Calculated properties

When a Mo-on-Zr substitution (Mo_Zr) in glassy ZrO₂ (mean over sites) is calculated with HSE06 (remark: this method failed its lab check; a learned potential made the glass), the (+2/+1) thermodynamic transition level above the valence band edge is 2.34 eV, the (+2/+1) thermodynamic transition level below the conduction band edge is 2.87 eV, the (+1/0) thermodynamic transition level above the valence band edge is 2.98 eV, the (+1/0) thermodynamic transition level below the conduction band edge is 2.23 eV, the (0/−1) thermodynamic transition level above the valence band edge is 3.65 eV and the (0/−1) thermodynamic transition level below the conduction band edge is 1.56 eV.
We ran PBEsol on Co6AlGa [P4/mmm] (+0.75% biaxial strain in the (110) plane) and found that its average volume per atom is 11.0 A^3/atom.
We ran r2SCAN + SOC on Au₃SbS₃ [R3c] and found that its Seebeck coefficient S_a of the undoped material at 900 K is -502 μV/K and its intrinsic Seebeck coefficient along the c axis at 900 K is -594 μV/K.
When NaLiSO4 [I-4] is calculated with LDA, the formation energy per atom is -2.21 eV per atom.
When Y2Cu4ZnGe3 [P-4m2] is calculated with r²SCAN, the volume-normalised absorption cross-section of a small spherical particle in water over 400–700 nm is 18 μm²/μm³ and the volume-normalised absorption cross-section of a small spherical particle in water over 700–1350 nm is 7.3 μm²/μm³.
When ZnRh₃Mg₂ [Cmmm] is calculated with r²SCAN, the average volume per atom is 14.2 A^3/atom.
When a Te-on-Sb substitution (Te_Sb) in Al₂SrSb₂O₇ [R32] is calculated with r2SCAN with HSE06 band edges, the spectral width of the emission at room temperature (h⁺ capture, initial q = 0) is 0.69 eV.
When UAlRbS₄ [P-1] is calculated with r2SCAN+rVV10, the formation energy relative to the convex hull is 39 meV per atom, the atomization energy per atom is 4.88 eV per atom, the ρ is 4.33 g/cc and the spin-orbit-corrected formation energy per atom is -1.612 eV per atom.
When FrNaH2 [P4/nmm] is calculated with HSE06, the computed E_g^dir is 3.67 eV, the bandgap calculated with spin–orbit coupling (SOC) is 3.44 eV and the computed minimum direct band gap with spin-orbit coupling is 3.64 eV.
We ran r²SCAN on NpKN₂ [C2/m] (at 300 K) and found that its median speed of heat-carrying phonons along the lowest-κ direction is 1.7 km/s and its median heat-carrier lifetime in the least thermally conductive direction is 24 ps.
When La₂GeO₇C [P-1] is calculated with r²SCAN, the electric field gradient V_zz at Ge is 4.45 ×10²¹ V/m², the Ge-site field-gradient asymmetry parameter is 0.88, the abs(C_Q) for Ge is 21.1 MHz, the position of the highest-frequency peak in the germanium NQR spectrum is 3.29 MHz, the electric field gradient V_zz at C is 3.05 ×10²¹ V/m² and the C-site field-gradient asymmetry parameter is 0.14.
When GaAlTe2 [R3m] is calculated with HSE06+D3, the formation energy per atom is -0.40 eV per atom.